{"formula": "NaHoGe2Te4", "sg": "Pbam", "case": "gap: HSE06, wavelength: 589, thickness: 500", "xc": "an independent-particle absorption spectrum (r2SCAN+rVV10, shifted to HSE06's gap)", "remark": "4f levels left out", "theoretical absorption onset relative to the band gap [eV]": 0.03, "589 nm refractive index": 4.42, "birefringence (λ = 589 nm)": 0.186}